Computed values

| compound | space group | method | cell volume per atom [A^3/atom] |
|---|---|---|---|
| GaCuNi3Ca2Si | P3m1 | r²SCAN | 17.5 |
| HgBaF4 | P4/mmm | DFT-LDA | 16.0 |